Simulation summary

r2SCAN+rVV10 predicts that an orthorhombic Cu3Sn (100)/tetragonal Mo5Si3 (101) junction has a W_sep of 3.02 J m⁻², a shortest interatomic distance across the interface of 2.41 Å and a contact potential difference Φ(Cu3Sn) − Φ(Mo5Si3) of 0.203 eV. r2SCAN+rVV10 predicts that the Sr-terminated SrHfO3 (101)/Re (0001) interface (remark: this method failed a lab check: a work of adhesion's change between two substrates) has a W_sep of 1.20 J m⁻², a work of adhesion (capped at twice the metal surface energy) of 1.20 J m⁻² and an angle of contact of 129 °. r2SCAN+rVV10 predicts that a D0a TaNi3 (010)/zinc-blende ZnTe (110) junction (remark: this method failed a lab check: work of separation) has a W_sep of 2.31 J m⁻². r2SCAN+rVV10 predicts that an orthorhombic LaAsTe (001)/tetragonal BaTiO3 (100) junction has a W_sep of 1.53 J m⁻², a shortest interatomic distance across the interface of 2.49 Å and an interface dipole barrier of -0.166 eV.